| crystal | space group | theory | Hill-averaged shear modulus G_H [GPa] | modulus of elasticity (Hill average) [GPa] | elastic stiffness constant C11 [GPa] | elastic stiffness constant C12 [GPa] | elastic stiffness constant C13 [GPa] | elastic stiffness constant C33 [GPa] |
|---|---|---|---|---|---|---|---|---|
| ZnCSe3 | R-3c | MACE-MPA-0+D3(BJ) (machine-learned potential) | 15.62 | 42.31 | 80.15 | 46.41 | 34.01 | 57.65 |